GGA-PBEsol predicts that La2BiTe (#141) has a volume of the conventional unit cell of 543.4 Å³, a number of formula units Z of 4 and a volume per atom of 33.96 Å³.
MS2 predicts that CuPt-ordered InAlP2 (R3m) has a cell volume (hexagonal axes) of 275.3 Å³ and a number of formula units Z of 3.
HSE06 hybrid DFT predicts that MgZnTe2 (#31) has a unit cell volume of 250.1 Å³ and a number of formula units Z of 2.
r2SCAN meta-GGA gives Sc2Ag4Cu2B (#139) a volume of the conventional unit cell of 288.3 Å³ and a number of formula units Z of 2.
HSE06 hybrid DFT gives Ga2Si2O7 (#15) a volume of the conventional unit cell (44 atoms) of 489.3 Å³.
GGA-PBEsol predicts that FeNi (#166) has a volume of the unit cell (hexagonal axes, 6 atoms) of 64.60 Å³.
GGA-PBEsol predicts that D022 TaAl3 has a unit cell volume (Z = 2) of 124.7 Å³.
GGA-PBEsol predicts that LiFeN (P63mc) has a unit cell volume (6 atoms) of 62.76 Å³.
GGA-PBEsol gives NaLiTe (#216) a cell volume V (12 atoms) of 329.4 Å³.
HSE12s predicts that Ca3CuN2O (P4/mmm) has a unit-cell volume (7 atoms) of 104.0 Å³ and a volume per atom of 14.86 Å³.
r2SCAN meta-GGA gives Co2PdPt3 (P-3m1) a unit cell volume of 168.8 Å³ and a number of atoms in the cell of 12.
EAM (force field) predicts that Pt3Fe (C2/m) has a unit-cell volume (8 atoms) of 110.9 Å³.
GGA-PBEsol predicts that Ta35WN18 (#8) has a unit cell volume of 1412 Å³ and a number of atoms in the cell of 108.
SevenNet-0 (machine-learned potential) gives Ga4AlNAs4 (#160) a unit cell volume (hexagonal axes, 30 atoms) of 641.5 Å³ and a volume per atom of 21.38 Å³.
r2SCAN meta-GGA gives VFe3Pt12 (P4/mmm) a volume of the conventional unit cell of 234.9 Å³ and a number of formula units Z of 1.
HSE06 hybrid DFT predicts that Eu2HgSeTe2 (#139) (remark: doubtful: it relaxed to a cell whose proportions differ from the given one's by over 8%) has a unit-cell volume of 397.1 Å³ and a number of formula units Z of 2.
GGA-PBE predicts that ScGa2AlO6 (#146) has a conventional cell volume (hexagonal axes, 30 atoms) of 309.3 Å³.
r2SCAN meta-GGA predicts that Ta2W17Ir (#129) has a unit-cell volume (Z = 2) of 642.0 Å³.
vdW-DF-cx gives HfPd3 (#221) a cell volume of 62.22 Å³ and a number of atoms in the cell of 4.
r2SCAN meta-GGA gives K2TlIn9Ga6O24 (P-3m1) a unit cell volume of 522.5 Å³ and a number of atoms in the cell of 42.
r2SCAN+U gives SrPb3Mn4O4(BO3)4 (#6) a volume of the conventional unit cell (Z = 1) of 340.8 Å³.
PBEsol+U predicts that Li2HgSiSe4 (#121) has a unit cell volume (16 atoms) of 378.2 Å³.
r2SCAN meta-GGA gives VIr2 (P-3m1) a volume of the unit cell of 83.88 Å³, a number of atoms in the cell of 6 and a volume per atom of 13.98 Å³.
BLYP gives ZrNiGe (#129) a cell volume V (6 atoms) of 101.0 Å³.
r2SCAN meta-GGA gives α-VIr (#65) a unit cell volume of 108.7 Å³ and a number of atoms in the cell of 8.
GGA-PBE predicts that ordered Mo5Ge1.5Si1.5 (#42) has a cell volume (64 atoms) of 951.5 Å³.
PET-OMat-S (machine-learned potential) gives KGeAs (#156) a volume of the conventional unit cell (3 atoms) of 85.12 Å³.
r2SCAN meta-GGA gives Zn2Ga2O5 (#160) a volume of the unit cell (hexagonal axes) of 294.0 Å³ and a number of atoms in the cell of 27.
PET-OMat-S (machine-learned potential) predicts that CrMnP (#129) has a unit cell volume (Z = 2) of 70.94 Å³ and a volume per atom of 11.82 Å³.
r2SCAN+rVV10 predicts that AgCuSnTe3 (#11) has a volume of the conventional unit cell of 312.5 Å³, a number of formula units Z of 2 and a volume per atom of 26.04 Å³.
optB88-vdW predicts that PtSSe (#164) has a unit cell volume of 122.9 Å³, a number of formula units Z of 2 and a volume per atom of 20.48 Å³.
MS1 gives rocksalt ScSb (#225) a volume of the conventional unit cell of 203.4 Å³ and a number of atoms in the cell of 8.